Calculated properties

| compound | symmetry | method | HSE06 VBM valley splitting [meV] |
|---|---|---|---|
| BiF5 | I4/m | HSE06 with spin-orbit coupling | 0.000 |